* scheelite-type CaWO4: PBEsol volume of the conventional unit cell 306.6 Å³, number of atoms in the cell 24
* wolframite-type ScTaO4: r2SCAN volume of the conventional unit cell (Z = 2) 139.8 Å³, volume per atom 11.65 Å³
* Al5 Ni1 Sc1 Si1 (R3m): r2SCAN cell volume V (hexagonal axes) 426.7 Å³, number of formula units Z 3
* O1 Zn1 (P3m1): r2SCAN unit-cell volume 188.8 Å³, number of formula units Z 8
* HfNb5 (P2/m): PBE volume of the unit cell 112.7 Å³, number of atoms in the cell 6
* Ba1 Ir1 Rh1 Sn2 (P4/nmm): SCAN volume of the conventional unit cell 229.1 Å³, number of atoms in the cell 10, volume per atom 22.91 Å³
* Na1 O8 Sc1 W2 (P-3m1): PET-OMAD-S (machine-learned potential) conventional cell volume 189.2 Å³, number of atoms in the cell 12
* B1 Os6 Si2 (P-62m): r2SCAN unit cell volume 113.9 Å³, number of atoms in the cell 9, volume per atom 12.66 Å³
* Al2 Cu2 Pt1 (Cm): PBEsol unit-cell volume (10 atoms) 132.1 Å³
* Ni2 Pt1 (Pnma): r2SCAN unit-cell volume 148.0 Å³, number of formula units Z 4
* L12 NbZn3: LDA unit cell volume 55.60 Å³, number of formula units Z 1
* NaNbO3 (P4mm): rSCAN conventional cell volume 63.78 Å³, number of atoms in the cell 5
* α-ThSi2: r2SCAN+rVV10 volume of the unit cell (12 atoms) 244.4 Å³
* Re1 Se4 Ti1 (P-6m2): PBE+D3(BJ) cell volume (6 atoms) 121.4 Å³
* S1 Se1 Sn1 (P2/m): r2SCAN+D3(BJ) cell volume (Z = 2) 148.2 Å³
* Pb4 Sc1 Ti1 Zr4 (P4/m): HSE06 volume of the conventional unit cell 232.7 Å³, number of formula units Z 1, volume per atom 23.27 Å³